{"compound": "CaGa₃(BO₃)₄", "space_group": "R32", "method": "HSE06", "theoretical E_g [eV]": 0.00}
{"compound": "As", "space_group": "Cmce", "method": "HSEsol", "theoretical E_g [eV]": 0.23, "measured": "band gap 0.3 eV (orthorhombic, approximate, electrical gap, conductivity vs temperature)"}